Within r2SCAN, alpha-molybdenum diboride in P6/mmm, hexagonal is found to have a unit cell volume (3 atoms) of 26.26 Å³. Within PBE, NbZrO₄ in P4̄m2, tetragonal is found to have a unit cell volume of 66.83 Å³ and a number of formula units Z of 1.